Calculations on trigonal WTaSi<sub>2</sub>C<sub>4</sub> [P3m1] with PET-OMAD-S (machine-learned potential) yield a cell volume V (8 atoms) of 94.53 Å³ and a volume per atom of 11.82 Å³.
With PBEsol, we obtain for hexagonal ZrO a unit-cell volume of 75.51 Å³ and a number of formula units Z of 3.
With PET-MAD-S 1.6+D3(BJ) (machine-learned potential), we obtain for B1 KCl a conventional cell volume (8 atoms) of 242.2 Å³ and a volume per atom of 30.27 Å³.
With r2SCAN, we obtain for CsK3Mg2Sn2 [Pm] a unit cell volume (8 atoms) of 332.6 Å³.
With SG4, we obtain for orthorhombic AlGaAsSb [Pmm2] a volume of the unit cell of 102.4 Å³ and a number of formula units Z of 1.
Calculations on hexagonal CrN<sub>2</sub> [P6<sub>3</sub>/mmc] with PET-OMat-S (machine-learned potential) yield a cell volume (Z = 2) of 47.33 Å³.
Calculations on orthorhombic PbLiPO<sub>4</sub> [Pna2<sub>1</sub>] with r2SCAN yield a cell volume V (56 atoms) of 737.5 Å³ and a volume per atom of 13.17 Å³.
With MACE-MPA-0 (machine-learned potential), we obtain for cubic CoU [I2<sub>1</sub>3] a volume of the unit cell of 250.7 Å³ and a number of formula units Z of 8.
With PBE+D3(BJ), we obtain for monoclinic ordered Hf<sub>0.75</sub>Zr<sub>0.25</sub>Se<sub>1.25</sub>Te<sub>0.75</sub> [Pm] a conventional cell volume (12 atoms) of 312.2 Å³.
Calculations on tetragonal AgZrHfMg [P4mm] with MACE-MPA-0 (machine-learned potential) yield a cell volume (Z = 1) of 84.63 Å³.
With LDA, we obtain for tetragonal ScYTe [P4/nmm] a cell volume V of 140.8 Å³ and a number of atoms in the cell of 6.
Calculations on rhombohedral Na<sub>4</sub>H<sub>3</sub> [R-3m] with r²SCAN+rVV10 yield a unit-cell volume (hexagonal axes, Z = 3) of 349.4 Å³.
Calculations on WAlB [Cmcm] with HSE06 yield a conventional cell volume of 137.8 Å³, a number of atoms in the cell of 12 and a volume per atom of 11.48 Å³.
With r²SCAN-L, we obtain for orthorhombic VNbTa [Imma] a volume of the conventional unit cell (Z = 4) of 201.9 Å³.
Calculations on trigonal Au<sub>7</sub>PdCu [P312] with r2SCAN yield a unit cell volume (Z = 1) of 150.3 Å³.
With PET-OMat-S (machine-learned potential), we obtain for monoclinic ordered Ru<sub>2</sub>PdNiSi<sub>2.5</sub>Ge<sub>1.5</sub> [Cm] a volume of the unit cell (32 atoms) of 454.0 Å³ and a volume per atom of 14.19 Å³.
Calculations on tetragonal Ba1 N2 Ti1 [No. 129] with r2SCAN yield a cell volume of 127.7 Å³ and a number of formula units Z of 2.
Calculations on β-Si<sub>3</sub>N<sub>4</sub> with non-SCC DFTB (tight binding) yield a unit cell volume of 146.5 Å³ and a number of atoms in the cell of 14.
With r2SCAN, we obtain for fcc ScH<sub>2</sub> a volume of the conventional unit cell of 108.6 Å³ and a number of atoms in the cell of 12.
Calculations on monoclinic BiGdSO<sub>2</sub> [Cm] with SevenNet-l3i5 (machine-learned potential) yield a cell volume (20 atoms) of 411.8 Å³ and a volume per atom of 20.59 Å³.
With PBE, we obtain for tetragonal Ru<sub>5</sub>Mn<sub>4</sub>Mo<sub>6</sub> [P4<sub>2</sub>/mnm] a unit-cell volume (Z = 2) of 434.7 Å³ and a volume per atom of 14.49 Å³.
With LDA, we obtain for monoclinic SnSSe [C2/m] a conventional cell volume of 278.6 Å³ and a number of formula units Z of 4.
With rev-vdW-DF2, we obtain for orthorhombic Pb<sub>4</sub>SSe<sub>3</sub> [Pmm2] a volume of the conventional unit cell of 229.5 Å³, a number of formula units Z of 1 and a volume per atom of 28.68 Å³.
Calculations on LaAuSn2 [Immm] with r2SCAN yield a cell volume V (32 atoms) of 843.5 Å³.
With BLYP, we obtain for orthorhombic ZnAl [Pmma] (remark: doubtful: it relaxed to a cell whose proportions differ from the given one's by over 8%) a cell volume V (4 atoms) of 69.69 Å³.
With LDA, we obtain for chalcopyrite BeSiN<sub>2</sub> [I-42d] a unit cell volume of 131.4 Å³ and a number of atoms in the cell of 16.
Calculations on tetragonal TaAlCa<sub>2</sub>O<sub>6</sub> [P4/mmm] with PBE yield a unit cell volume of 117.6 Å³, a number of atoms in the cell of 10 and a volume per atom of 11.76 Å³.
With r2SCAN, we obtain for cubic GeTe a cell volume of 213.4 Å³, a number of formula units Z of 4 and a volume per atom of 26.68 Å³.
Calculations on tetragonal AgPtZr<sub>4</sub> [P4/mmm] with PBEsol yield a unit cell volume (Z = 1) of 120.4 Å³.
With r²SCAN+rVV10, we obtain for triclinic SnGaKS<sub>4</sub> [P-1] a volume of the conventional unit cell of 755.7 Å³ and a number of formula units Z of 4.
With SevenNet-0 (machine-learned potential), we obtain for TiSi2 [Cmmm] a volume of the unit cell of 172.5 Å³ and a number of formula units Z of 4.
With LDA, we obtain for FeSi-type RuGe a unit cell volume of 110.3 Å³ and a number of atoms in the cell of 8.